According to r²SCAN+SOC, orthorhombic Li₂Ca₃Cl₈ [Cmce] has an electronic band gap at the r2SCAN+SOC level of 5.94 eV. According to r²SCAN+SOC, rhombohedral Rb₂InGaF₆ [R-3] has an electronic band gap at the r2SCAN+SOC level of 3.88 eV. According to r²SCAN+SOC, monoclinic Na₃Sr₂NbSe₆ [C2/m] has an electronic band gap at the r2SCAN+SOC level of 0.86 eV. According to r²SCAN+SOC, trigonal Rb₂Sc₂In₂O₇ [P-31m] has an electronic band gap at the r2SCAN+SOC level of 3.22 eV.